Computed values

## Ba4As2S (I-42d, No. 122), at 600 K
r2SCAN+rVV10 results
50% thermal conductivity accumulation frequency: 29 cm⁻¹
90% thermal conductivity accumulation frequency: 85 cm⁻¹

## BiMg2FeO6 (R3), at 300 K
r2SCAN+U results
50% thermal conductivity accumulation frequency: 59 cm⁻¹
90% thermal conductivity accumulation frequency: 110 cm⁻¹

## palladium aluminum chromium oxide PdAlCrO6 (P42nm, No. 102), at 600 K
r²SCAN results
50% thermal conductivity accumulation frequency: 99 cm⁻¹
90% thermal conductivity accumulation frequency: 239 cm⁻¹

## intermetallic ZrFeRhAl (F-43m, No. 216), at 600 K
r²SCAN results
50% thermal conductivity accumulation frequency: 103 cm⁻¹
90% thermal conductivity accumulation frequency: 217 cm⁻¹